Computed values

We ran Boltzmann equation in PET-MAD, on a structure that the potential relaxed and DFT didn't on the rubidium copper oxide Rb₂Cu₂O₃ (Ima2, orthorhombic) (temperature: 300) and found that its average phonon broadening relative to mode frequency at 300 K from the BTE with a machine-learning force field is 8.94 %.
When KNaSi2 (P21/c) (temperature: 300) is calculated with Boltzmann equation in PET-MAD, on a structure that the potential relaxed and DFT didn't, the average phonon broadening relative to mode frequency at 300 K from the BTE with a machine-learning force field is 9.20 %.